Computed values

SrLa2Ga3 (space group P4/mmm) by PET-OMat-S (machine-learned potential) => volume of the unit cell (Z = 1) 167.4 Å³